PET-OMAD-S (machine-learned potential) gives PdAu$_2$In (space group P4/mmm) a volume of the unit cell of 67.76 Å³ and a number of atoms in the cell of 4.
r2SCAN+rVV10 predicts that AuTeI (space group P2$_1$/c) has a volume of the unit cell of 406.3 Å³ and a number of atoms in the cell of 12.
r2SCAN+D3(BJ) predicts that WSeS (space group C2/m) has a volume of the unit cell (24 atoms) of 463.9 Å³ and a volume per atom of 19.33 Å³.
r2SCAN+rVV10 predicts that Pb$_2$InGaTe$_5$ (space group P3m1) has a volume of the unit cell of 315.2 Å³ and a number of formula units Z of 1.
DFT (r2SCAN) predicts that Cs$_{35}$Au$_{36}$ (space group Pmm2) has a volume of the unit cell (71 atoms) of 2878 Å³ and a volume per atom of 40.53 Å³.
OFR2 gives MgLuNi2P2 (space group P-3m1) a volume of the unit cell of 90.08 Å³ and a number of atoms in the cell of 6.
DFT (r2SCAN) predicts that KNa$_4$(CN$_2$)$_2$(N$_3$) (space group C2/m) has a volume of the unit cell (Z = 2) of 374.9 Å³ and a volume per atom of 13.39 Å³.
DFT (LDA) gives CaHOBr (space group P6$_3$mc) a volume of the unit cell (8 atoms) of 127.7 Å³.